Calculated properties

Cs2LiAsBr6 (Fm-3m) was studied in r2SCAN+rVV10, where its electric field gradient (EFG) V$_{zz}$ at cesium nuclei equals 0.00 ×10²¹ V/m², its electric field gradient (EFG) V$_{zz}$ at lithium nuclei equals 0.00 ×10²¹ V/m², its electric field gradient (EFG) V$_{zz}$ at arsenic nuclei equals 0.00 ×10²¹ V/m², its electric field gradient (EFG) V$_{zz}$ at bromine nuclei equals 32.7 ×10²¹ V/m², its η of the EFG at Br equals 0.00 and its magnitude of the Br quadrupole coupling constant equals 244 MHz.
ScTl$_{3}$S$_{3}$ (No. 11) was studied in r2SCAN+rVV10, where its electric field gradient (EFG) V$_{zz}$ at scandium nuclei equals 0.65 ×10²¹ V/m², its η of the EFG at Sc equals 0.68, its magnitude of the Sc quadrupole coupling constant equals 3.47 MHz and its highest ν$_{NQR}$(Sc) equals 0.707 MHz.
Within r2SCAN+U+rVV10, VCs$_{3}$Br$_{6}$ (No. 167) is found to have an electric field gradient (EFG) V$_{zz}$ at cesium nuclei of -5.48 ×10²¹ V/m², a η of the EFG at Cs of 0.46, a magnitude of the Cs quadrupole coupling constant of 0.455 MHz, a highest ν$_{NQR}$(Cs) of 0.095 MHz, an electric field gradient (EFG) V$_{zz}$ at vanadium nuclei of 7.11 ×10²¹ V/m² and a η of the EFG at V of 0.00.
SrCmVO4 (Aem2) was studied in r2SCAN+U, where its electric field gradient (EFG) V$_{zz}$ at strontium nuclei equals -5.04 ×10²¹ V/m², its η of the EFG at Sr equals 0.14, its magnitude of the Sr quadrupole coupling constant equals 37.2 MHz, its highest ν$_{NQR}$(Sr) equals 6.19 MHz, its electric field gradient (EFG) V$_{zz}$ at vanadium nuclei equals 5.52 ×10²¹ V/m² and its η of the EFG at V equals 0.76.
Within r2SCAN+U, Ag2FeAlO4 (P-3m1) is found to have an electric field gradient (EFG) V$_{zz}$ at silver nuclei of -17.4 ×10²¹ V/m², a η of the EFG at Ag of 0.00, an electric field gradient (EFG) V$_{zz}$ at iron nuclei of 2.01 ×10²¹ V/m², a η of the EFG at Fe of 0.04, an electric field gradient (EFG) V$_{zz}$ at aluminum nuclei of 1.40 ×10²¹ V/m² and a η of the EFG at Al of 0.02.
Within r2SCAN+rVV10, Y$_{2}$LaSe$_{3}$ (No. 164) is found to have an electric field gradient (EFG) V$_{zz}$ at lanthanum nuclei of -2.33 ×10²¹ V/m², a η of the EFG at La of 0.00, a magnitude of the La quadrupole coupling constant of 11.6 MHz, a highest ν$_{NQR}$(La) of 2.49 MHz, an electric field gradient (EFG) V$_{zz}$ at yttrium nuclei of 0.17 ×10²¹ V/m² and a η of the EFG at Y of 0.00.
Within DFT (r2SCAN), La2Ni4P3 (I-4m2) is found to have an electric field gradient (EFG) V$_{zz}$ at lanthanum nuclei of 7.24 ×10²¹ V/m², a η of the EFG at La of 0.43, a magnitude of the La quadrupole coupling constant of 36.1 MHz and a highest ν$_{NQR}$(La) of 7.58 MHz.
Within DFT (r2SCAN), La5Fe3Al2 (I213) is found to have an electric field gradient (EFG) V$_{zz}$ at iron nuclei of 7.50 ×10²¹ V/m², a η of the EFG at Fe of 0.42, an electric field gradient (EFG) V$_{zz}$ at aluminum nuclei of 1.86 ×10²¹ V/m², a η of the EFG at Al of 0.25, a magnitude of the Al quadrupole coupling constant of 6.61 MHz and a highest ν$_{NQR}$(Al) of 1.96 MHz.